- Pb2GaCl7 (No. 157): r2SCAN+rVV10 magnetic moment per formula unit 0.00 μB
- FeTaP2 (No. 62): GGA-PBE magnetic moment per formula unit 0.03 μB
- BaInBi (P-3m1): r2SCAN+rVV10 magnetic moment per formula unit 0.00 μB
- Zn4FeScO7 (No. 160): r2SCAN+U magnetic moment per formula unit 0.00 μB
- MnRu3Ir2 (No. 10): GGA-PBEsol (remark: another spin order may be lower) magnetic moment per formula unit 1.26 μB
- Ti2Cu3Si (No. 194): r²SCAN magnetic moment per formula unit 2.70 μB
- NaBiMo2O8 (I-4): r2SCANh magnetic moment per formula unit 0.00 μB
- phosphorus pentasulfide (No. 9): r2SCAN+rVV10 magnetic moment per formula unit 0.00 μB
- CaLaNi2 (No. 38): r²SCAN magnetic moment per formula unit 0.00 μB
- cubic SrVO3 (No. 221): GGA-PBEsol (remark: the magnetic order is undecided) magnetic moment per formula unit 0.19 μB
- CuSnF6 (No. 2): SCAN+rVV10 (remark: other calculations of this phase find no net moment) magnetic moment per formula unit 1.00 μB
- Nb3SiN (No. 63): r2SCANh magnetic moment per formula unit 0.00 μB